Ba2SmCu3O6 (space group P4/mmm); r²SCAN; net moment without 4f moments: 0.00 μB per formula unit
V3Tc4Mn (space group Im-3m); r2SCAN+rVV10; largest atomic moment: 3.07 μB; magnetisation: 0.26 T; size of the spin polarisation at Fermi level: 56 %; lead of parallel spins over the best other order: 89 meV per magnetic atom
Rb<sub>3</sub>AsTeS<sub>3</sub> (space group No. 62); r²SCAN; density: 3.23 g/cm³; energy above competing phases: 58 meV/atom; cohesive energy: 2.97 eV/atom
minyulite (KAl<sub>2</sub>(PO<sub>4</sub>)<sub>2</sub>F·4H<sub>2</sub>O); r2SCAN+rVV10; mean on site force constant (K): 42 N/m; mean on site force constant (Al): 358 N/m; mean on site force constant (H): 251 N/m; mean on site force constant (P): 1065 N/m; mean on site force constant (O): 443 N/m; mean on site force constant (F): 166 N/m
FeCl3F4 (space group P-1); r2SCAN+U+rVV10; states at the Fermi level: 0.27 per eV per atom
Mg<sub>3</sub>Al<sub>2</sub>Si<sub>3</sub>O<sub>12</sub> (space group No. 230), Ce substitutional on Mg (CeMg); r2SCAN with HSE06 band edges; emission width at 300 K (electron capture at charge +2): 0.76 eV
K<sub>3</sub>EuF<sub>7</sub> (space group No. 8); r²SCAN; net moment: 0.45 μB/atom
Zr2GaAl2 (space group Fdd2); r²SCAN; colour CIELAB (L*): 76; colour CIELAB (a*): 1; colour CIELAB (b*): 1; colour CIELAB (C*): 1
RuAuBe<sub>2</sub> (space group No. 225); r2SCAN+rVV10; density: 11.71 g/cm³; energy above competing phases: 52 meV/atom; cohesive energy: 4.83 eV/atom; states at Fermi level: 0.25 per eV per atom
La<sub>6</sub>Ge<sub>2</sub>PS<sub>3</sub> (space group No. 12), one germanium and one lanthanum atom with their lattice sites swapped, charge: 0; r2SCAN+rVV10; energy to exchange two nearby atoms: 7.25 eV
NpSi<sub>3</sub> (space group No. 221); r²SCAN; unscreened plasma energy of free electrons: 3.20 eV; lowest plasmon: 17.92 eV; plasmonic quality −ε1/ε2 at 633 nm: 0.21; sunlight absorbed by an opaque piece: 35 %; daylight through a 10 nm film: 12 %; mean interband ε2 from 800 to 2500 nm: 54
Ca<sub>2</sub>Pd<sub>4</sub>BiSb<sub>3</sub> (space group No. 115); r²SCAN; states at the Fermi level: 0.37 per eV per atom
amorphous Hf62Si38 oxynitride with 50% N; r2SCAN+rVV10 (remark: a learned potential made the glass); harmonic heat capacity (100 K): 0.121 J/(g K); harmonic heat capacity (150 K): 0.181 J/(g K); harmonic heat capacity (200 K): 0.231 J/(g K); harmonic heat capacity (250 K): 0.272 J/(g K); harmonic heat capacity (300 K): 0.304 J/(g K); harmonic heat capacity (400 K): 0.349 J/(g K)
Y<sub>2</sub>ZrO<sub>5</sub> (space group No. 15), neutral Y self-interstitial (Y<sub>i</sub>), 32-atom cell, from the pure elements; LDA (remark: doubtful: it includes the strain energy of another functional's geometry); defect formation energy: 2.43 eV
MgHgS<sub>2</sub> (space group No. 156); r²SCAN; band gap's slope at 300 K (by vibrations at a fixed lattice): -0.29 meV/K; band gap's zero point shift (by vibrations at a fixed lattice): -95 meV; band gap's shift at 300 K (by vibrations at a fixed lattice): -148 meV
Sr<sub>3</sub>Cu<sub>2</sub>Si<sub>3</sub> (space group No. 38); r²SCAN; density: 3.80 g/cm³; energy above competing phases: 142 meV/atom; cohesive energy: 3.71 eV/atom; states at Fermi level: 0.40 per eV per atom
K<sub>4</sub>Ce<sub>3</sub>VO<sub>8</sub> (space group No. 166); r2SCAN+U; magnetisation: 0.22 T; spin polarisation at Fermi level: 100 %
La3CBi (space group Cmmm); r2SCAN+rVV10; field gradient Vzz (C): -0.27 ×10²¹ V/m²; field gradient's asymmetry (C): 0.22; field gradient Vzz (Bi): -8.11 ×10²¹ V/m²; field gradient's asymmetry (Bi): 0.92; quadrupole coupling size (Bi): 82.7 MHz; highest NQR line (Bi): 12.8 MHz
Sc3Zn3C (space group Fd-3m); r²SCAN; field gradient Vzz (Sc): -5.89 ×10²¹ V/m²; field gradient's asymmetry (Sc): 0.27; quadrupole coupling size (Sc): 31.3 MHz; highest NQR line (Sc): 6.67 MHz; field gradient Vzz (C): 0.83 ×10²¹ V/m²; field gradient's asymmetry (C): 0.00
PuSnBr6 (space group C2/m); r2SCAN+rVV10 shifted to the HSE06 gap; refractive index at 589 nm (at 5° from c): 2.11; refractive index at 589 nm (along b): 2.18; refractive index at 589 nm (nearly perpendicular to the bc plane): 2.21
La<sub>2</sub>Ce<sub>3</sub>AcN<sub>6</sub> (space group No. 12); r²SCAN; states at the Fermi level: 0.59 per eV per atom
V<sub>3</sub>Si/GaN(000-1) interface; r2SCAN with HSE06 band edges (remark: this method failed its lab check); electron barrier: 0.71 eV; hole barrier: 2.44 eV
SiC (space group C2/m), -2.4% uniaxial strain along [100]; PBE0; energy relative to the unstrained cell: 8.790 meV/atom; uniaxial stress, positive in tension: -11.00 GPa
Au<sub>6</sub>InAl (space group No. 12); r²SCAN; nearest neighbours (Au–Al): 2.60 Å; nearest neighbours (Au–In): 2.89 Å
α-SrTa<sub>2</sub>O<sub>6</sub>; HSE06; electronic permittivity: 4.18; lowest optical vibration at Γ: 42 cm⁻¹; highest vibration at Γ, with the longitudinal shift: 926 cm⁻¹
Li<sub>3</sub>FeHP<sub>2</sub>O<sub>8</sub> (space group No. 2); r2SCAN+U; field gradient Vzz (P): 2.22 ×10²¹ V/m²; field gradient's asymmetry (P): 0.44
SnC<sub>2</sub> (space group No. 205); PBEsol; bulk modulus: 97 GPa
Fr<sub>2</sub>LiCrF<sub>6</sub> (space group No. 164); r2SCAN+U; energy above hull: 0.0 meV/atom; density: 5.74 g/cm³; formation energy with spin-orbit coupling: -3.109 eV/atom
Ti<sub>2</sub>TaPt<sub>9</sub> (space group No. 123); r²SCAN; largest spin moment within a sphere: 0.28 μB
Cu2InGaS4 (space group I-42m); derived from AMSET without the carriers' screening of phonons (r2SCAN's bands fitted to HSE06's, with spin-orbit coupling), and from the phonons' Boltzmann equation (r2SCAN); peak figure of merit with holes at 600 K for the lattice scaled from 300 K: 0.322
SrGa<sub>2</sub>Sb<sub>2</sub>O<sub>7</sub> (space group No. 155); HSE06; electronic permittivity: 3.25; lowest optical vibration at Γ: 41 cm⁻¹; highest vibration at Γ, with the longitudinal shift: 916 cm⁻¹
M'-type GdTaO<sub>4</sub>(001)/cubic SiGe(110) interface; r2SCAN+rVV10; work of separation: 0.988 J/m²; shortest distance across: 1.67 Å; interface dipole: -0.810 eV